Computed values

| Compound | Symmetry | Method | Lowest zone-center optical phonon frequency (negative if imaginary) [cm^-1] |
|---|---|---|---|
| TaSiP | P4/nmm | PBEsol | 96.38 |